First-principles data

Compound  Symmetry  Method  Result
FeO2 (iron dioxide)  C2/m, #12  r²SCAN+U+rVV10  volume of the conventional unit cell 60.54 Å³; number of formula units Z 2
FeZnGe2O6  R3, #146  PET-OMat-S (machine-learned potential)  volume of the conventional unit cell (hexagonal axes, Z = 3) 314.1 Å³
simple cubic bismuth  Pm-3m, #221  SevenNet-0 (machine-learned potential)  volume of the conventional unit cell 35.27 Å³; number of atoms in the cell 1
LaIr3  R-3m, #166  MACE-MPA-0 (a learned potential that was trained on PBE), at its own relaxed structure and not DFT's  volume of the conventional unit cell (hexagonal axes) 681.8 Å³; number of atoms in the cell 36
Li2AlRhO4  P2/m, #10  SevenNet-0 (machine-learned potential)  volume of the conventional unit cell (Z = 1) 72.58 Å³
VTa2NbO8  Cmm2, #35  CHGNet 0.3.0 (machine-learned potential)  volume of the conventional unit cell (24 atoms) 290.5 Å³
HfPd4Au4  I4/mmm, #139  r²SCAN  volume of the conventional unit cell (Z = 2) 296.8 Å³; volume per atom 16.49 Å³
Ga3PAs2  I-4m2, #119  GGA-PBE  volume of the conventional unit cell 272.8 Å³; number of formula units Z 2
Ga2HfO4  P2/m, #10  r²SCAN  volume of the conventional unit cell (7 atoms) 99.82 Å³
AlCu  P3m1, #156  MACE-MPA-0 (machine-learned potential)  volume of the conventional unit cell 55.28 Å³; number of atoms in the cell 4
NiTeSe  P3m1, #156  HSE  volume of the conventional unit cell 61.59 Å³; number of formula units Z 1; volume per atom 20.53 Å³
hexagonal Ge2Bi2Te5  P-3m1, #164  r²SCAN+rVV10  volume of the conventional unit cell (9 atoms) 279.9 Å³
YbSiN2  I-42d, #122  r²SCAN  volume of the conventional unit cell 192.3 Å³; number of formula units Z 4
CdZnS2  P-4m2  GGA-PBE  volume of the conventional unit cell 91.79 Å³; number of formula units Z 1
BaSrTi2Te6  P-6m2, #187  MACE-MPA-0 (machine-learned potential)  volume of the conventional unit cell 312.1 Å³; number of formula units Z 1
KMgAgSe2  P2/c, #13  GGA-PBEsol  volume of the conventional unit cell (10 atoms) 267.2 Å³
CaRhP  P-6m2  GGA-PBEsol  volume of the conventional unit cell 57.10 Å³; number of atoms in the cell 3
CaZnOS (calcium zinc oxysulfide)  Cmc21, #36  GGA-PBEsol  volume of the conventional unit cell 271.8 Å³; number of formula units Z 4; volume per atom 16.99 Å³
Ba3Sc2ZrO9  P-3m1, #164  r²SCAN  volume of the conventional unit cell (Z = 1) 220.6 Å³; volume per atom 14.71 Å³
Ti3SnO7  P21/m, #11  r²SCAN  volume of the conventional unit cell 264.0 Å³; number of atoms in the cell 22
SbOBr (antimony oxybromide)  P4/nmm, #129  r²SCAN+rVV10  volume of the conventional unit cell 118.8 Å³; number of atoms in the cell 6
KPuS2  R-3m  r²SCAN+rVV10  volume of the conventional unit cell (hexagonal axes) 321.8 Å³; number of formula units Z 3
Mg2ZrO4  Fd-3m, #227  WC  volume of the conventional unit cell 651.4 Å³; number of atoms in the cell 56; volume per atom 11.63 Å³
IrPtNi4Al6  I4mm  OFR2  volume of the conventional unit cell 299.7 Å³; number of atoms in the cell 24